Simulation summary

We ran r2SCAN+rVV10 on TlGa2(BO3)3 (C2/c) and found that its magnetic moment is 0.00 μB/formula unit.
We ran DFT (r2SCAN) on HoNi6Pt24Pb (Pm) (remark: 4f moments left out) and found that its total spin moment is 10.44 μB per formula unit.
When LiSeBr4 (P-1) is calculated with r2SCAN+rVV10, the total magnetic moment per formula unit is 0.00 μB.
When Np2Pt2In (P4/mbm) is calculated with r2SCAN+SOC (remark: not the ground state), the total magnetic moment is 7.08 μB/formula unit.